DFT results

Compound & Symmetry & Case & Theory & Remark & Result \\
\hline
zinc-blende cadmium telluride & F$\bar{4}$3m & P$_\text{Te}$-Va$_\text{Cd}$ & HSE06 & P_Te–v_Cd(+3) can rearrange into a lower defect; P_Te–v_Cd can rearrange into a lower defect; shallow levels aren't counted & highest stable charge state 3 e \\
intermetallic Y₆IrBi₂ & #189 & - & r²SCAN+rVV10 & - & Y-4d N(E$_{F}$) per eV per Y atom 0.54; Ir-5d N(E$_{F}$) per eV per Ir atom 0.19; Bi-6s N(E$_{F}$) per eV per Bi atom 0.009; Bi-6p N(E$_{F}$) per eV per Bi atom 0.071 \\